Simulation summary

Task: estimate the r2SCAN result for ScTi2Mo in P4/mmm, no. 123.
Answer: magnetisation μ_0M 0.23 T and degree of spin polarisation at the Fermi energy 37 %

Task: estimate the r2SCAN result for PuAgSn in P63/mmc, no. 194.
Answer: magnetisation μ_0M 0.95 T and degree of spin polarisation at the Fermi energy 71 %

Task: estimate the r2SCAN+rVV10 result for Rb2CdPuS4 in P2/m.
Answer: magnetisation μ_0M 0.22 T

Task: estimate the r2SCAN result for YNi4Cu in P-6m2, no. 187.
Answer: magnetisation μ_0M 0.18 T and degree of spin polarisation at the Fermi energy -53 %

Q: What does r2SCAN give for La5Au in Cm, no. 8?
A: The magnetisation μ_0M is 0.009 T and the degree of spin polarisation at the Fermi energy is -5 %.

Q: What does r2SCAN+rVV10 give for RbNa2PuBr6 in R3, no. 146?
A: The magnetisation μ_0M is 0.17 T.

Task: estimate the r2SCAN result for Ti5TaO12 in C2/m, no. 12.
Answer: magnetisation μ_0M 0.061 T and degree of spin polarisation at the Fermi energy 91 %

Q: What does r2SCAN give for BaRu2O8 in C2/m?
A: The magnetisation μ_0M is 0.13 T and the degree of spin polarisation at the Fermi energy is 100 %.